Computed values

Q: What does r2SCAN give for MnAl3 in Pmmn?
A: The electrons per atom (filled shells, Mn 3d) is 5.9, the band centre from the Fermi level (filled shells, Mn 3d) is -2.45 eV, the electrons per atom (filled shells, Al 3p) is 2.3 and the band centre from the Fermi level (filled shells, Al 3p) is -4.41 eV.

Q: What does r2SCAN+rVV10 with HSE06 band edges give for single-layer GaSe contacted by Ti2CCl2 (remark: this method failed a lab check: a barrier's change between two contacts, against spectra)?
A: The electron barrier is 1.349 eV and the hole barrier is 1.639 eV.

Q: What does r2SCAN give for Cu3Sn in P63/mmc?
A: The rms displacement along one axis at 0 K (Cu) is 0.048 Å and the rms displacement along one axis at 0 K (Sn) is 0.037 Å.

Q: What does r2SCAN+rVV10 give for single-layer arsenene contacted by CoSi2(111)?
A: The unrelaxed work of separation is 0.634 J/m², the spacing is 2.46 Å, the work function of the contact is 5.28 eV and the change of vacuum level on adding the sheet is -0.828 eV.

Q: What does r2SCAN on a learned potential's paths give for O vacancy diffusion in GaAlO3 in R32 (ion charge: -2, path: the easiest)?
A: The migration barrier is 1.60 eV.

Task: estimate the r2SCAN result for NbCrB in Pnma.
Answer: interband ε2 (0.5 eV) 71, interband ε2 (0.75 eV) 51, interband ε2 (1 eV) 41, interband ε2 (1.25 eV) 33, interband ε2 (1.5 eV) 30 and interband ε2 (2 eV) 25

Task: estimate the r2SCAN result for Hf5SnGe2 in I4/mcm.
Answer: plasma frequency 2.59 eV, rms Fermi velocity 2.46 ×10⁵ m/s, resistivity times mean free path 20.2 ×10⁻¹⁶ Ω m², lowest plasma frequency 2.11 eV, highest plasma frequency 2.80 eV and resistivity times mean free path along best axis 18.2 ×10⁻¹⁶ Ω m²

Q: What does r2SCAN give for LaPt2Ga2 in I4/mmm?
A: The quadrupole coupling size (Ga) is 5.49 MHz and the highest NQR line (Ga) is 2.75 MHz.

Q: What does r2SCAN give for Ti5Sn3As in P63/mcm?
A: The absorption of a small sphere in water (400 to 700 nm) is 14 μm²/μm³ and the absorption of a small sphere in water (700 to 1350 nm) is 5.3 μm²/μm³.

Q: What does r2SCAN give for BiZrGe2O8 in I-4m2?
A: The elastic constant (C11) is 304 GPa, the elastic constant (C12) is 65.4 GPa, the elastic constant (C13) is 124 GPa, the elastic constant (C33) is 376 GPa, the elastic constant (C44) is 73.3 GPa and the elastic constant (C66) is 30.0 GPa.

Task: estimate the SCAN+rVV10 result for Ta5NbC3 in P31m.
Answer: density of states within about 0.2 eV of the Fermi level 0.238 states/eV per atom

Q: What does SevenNet-0 (machine-learned potential) give for Mg4Mn4Si3Ge in I4mm (remark: not the ground state)?
A: The bulk modulus is 74 GPa.

Q: What does r2SCAN give for a (10-14)-oriented AgRuO3 surface in R-3 (Ag termination above RuO)?
A: The outer atoms move out from slab middle (Ag) is -0.55 Å.

Q: What does r2SCAN+rVV10 shifted to the HSE06 gap give for Tl2MnTi2Se6 in C2/m?
A: The computed onset above band gap is 0.28 eV, the onset of direct absorption at 10 per μm is 1.17 eV, the direct absorption at 589 nm is 28 per μm and the efficiency of an ideal solar cell 0.5 μm thick by direct absorption is 19.2 %.

Task: estimate the r2SCAN result for the (100) surface of Sc2Ni2Si in Immm (7.8 Å film).
Answer: surface energy 1.84 J/m2

Task: estimate the r2SCAN with HSE06 band edges result for Ni3Si on Ge(001).
Answer: electron barrier 0.625 eV and hole barrier 0.0277 eV

Q: What does r2SCAN give for Sr4N2ClF in R-3m?
A: The hole mass (in the ab plane) is 6.9 m_e.

Task: estimate the r2SCAN result for Tb(SeO3)Cl in Pnma.
Answer: static permittivity 8.4

Q: What does r2SCAN give for Ni3VTe4 in P-43m?
A: The plasma frequency is 2.31 eV, the rms Fermi velocity is 3.29 ×10⁵ m/s, the resistivity times mean free path is 31.6 ×10⁻¹⁶ Ω m² and the spin polarisation of current is -19 %.

Q: What does r2SCAN+D3(BJ)-ATM give for Zn4SSeTe2 in I-42m?
A: The hole mass (harmonic mean over directions) is 0.271 m_e.

Q: What does r2SCAN+rVV10 give for C11H12ClNO3 in P-1?
A: The volume is 9.4 Å³/atom.

Q: What does r2SCAN with spin–orbit coupling give for AgPt2Se3 in P-3m1 (remark: The undoped crystal's own electrons and holes change the coefficient by 10 μV/K or more up to 10¹⁹ per cm³ at 300 K, up to 10²⁰ at 600 K and up to 10²¹ at 900 K, and the second set's often at heavier doping and lower temperature too. Those values, of which some even have their sign reversed, hang on the gap, and on giving electrons and holes the same relaxation time. r2SCAN usually makes a gap too narrow. HSE06 gives these bands a gap of 0.55 eV)?
A: The undoped Seebeck coefficient with scattering by density of states (300 K) is -397 μV/K, the undoped Seebeck coefficient with scattering by density of states (600 K) is -233 μV/K and the undoped Seebeck coefficient with scattering by density of states (900 K) is -187 μV/K.

Task: estimate the HSE06 with spin–orbit coupling result for free holes in BiSbTe3 in P21/m.
Answer: Seebeck coefficient at 600 K (doping 1e+18 per cm³) -20 μV/K, Seebeck coefficient at 600 K (doping 1e+19 per cm³) 256 μV/K, Seebeck coefficient at 600 K (doping 1e+20 per cm³) 277 μV/K and Seebeck coefficient at 600 K (doping 1e+21 per cm³) 93 μV/K

Task: estimate the r2SCAN with HSE06 band edges result for the CdS(0001)–Gd interface (remark: this method failed a lab check: a barrier's change between two contacts on one III–V crystal; this method failed a lab check: a barrier's change between two nitrides or other such compounds on Si or Ge; 4f levels left out).
Answer: electron barrier -0.20 eV and hole barrier 2.36 eV

Task: estimate the r2SCAN result for the 121Sb Mössbauer spectrum of Ta2Rh2GaSb in I-42d.
Answer: isomer shift against InSb (Sb) 2.94 mm/s, quadrupole coupling (Sb) -0.73 mm/s, field gradient Vzz (Sb) 1.65 ×10²¹ V/m² and field gradient's asymmetry (Sb) 0.00

Task: estimate the r2SCAN result for Ir3Zn in C2/m.
Answer: states at the Fermi level per eV per atom of its element (Ir 5d) 0.82 and states at the Fermi level per eV per atom of its element (Zn 3d) 0.025

Q: What does HSE06 give for CSi3 in P-6m2 (+0.75% (0001) biaxial strain)?
A: The computed band gap is 0.00 eV.

Q: What does r2SCAN with spin–orbit coupling give for Fe3Al2Si3 in P-1 (remark: The undoped crystal's own electrons and holes change the coefficient by 10 μV/K or more up to 10¹⁹ per cm³ at 600 K and up to 10²⁰ at 900 K, and the second set's often at heavier doping and lower temperature too. Those values hang on the gap, and on giving electrons and holes the same relaxation time. HSE06 gives these bands a gap of 1.00 eV)?
A: The undoped Seebeck coefficient (third, 600 K) is 82 μV/K and the undoped Seebeck coefficient (third, 900 K) is 48 μV/K.

Q: What does r2SCAN+U give for MgMn2(PO4)2 in P-1 (remark: without LO-TO splitting)?
A: The top optical phonon is 1047 cm-1.

Q: What does r2SCAN give for Na3Ag3CuCl8 in C2/m?
A: The energy above hull is 22 meV/atom, the cohesive energy is 2.97 eV/atom and the density is 3.61 g/cm³.

Task: estimate the r2SCAN result for Bi3AsS6 in Cmc21.
Answer: refractive indices for light polarised (along a) 3.319, refractive indices for light polarised (along b) 3.315 and refractive indices for light polarised (along c) 3.514

Q: What does r2SCAN with spin–orbit coupling give for holes in ZnPt3O6 in Cmmm (remark: The undoped crystal's own electrons and holes change the coefficient by 10 μV/K or more up to 10¹⁹ per cm³ at 600 K and up to 10²⁰ at 900 K, and the second set's often at heavier doping and lower temperature too. Those values hang on the gap, and on giving electrons and holes the same relaxation time. r2SCAN usually makes a gap too narrow. HSE06 gives these bands a gap of 1.12 eV)?
A: The highest power factor over relaxation time (300 K) is 40 ×10¹⁰ W/(m K² s), the highest power factor over relaxation time (600 K) is 56 ×10¹⁰ W/(m K² s) and the highest power factor over relaxation time (900 K) is 67 ×10¹⁰ W/(m K² s).